Task: estimate the PBEsol result for GeSb2Se2Te2 (I-4m2).
Answer: unit cell volume 397.2 Å³ and number of atoms in the cell 14

Task: estimate the r2SCAN result for AlNi14Mn (P4/mmm).
Answer: volume of the conventional unit cell 173.0 Å³ and number of atoms in the cell 16

Q: What does MACE-MPA-0+D3(BJ) (machine-learned potential) give for Cd2BaRb2O4 (C2/m)?
A: The volume of the conventional unit cell is 388.0 Å³, the number of atoms in the cell is 18 and the volume per atom is 21.56 Å³.

Task: estimate the PBEsol result for BiLi3Se4 (I4/mmm).
Answer: unit cell volume (16 atoms) 337.3 Å³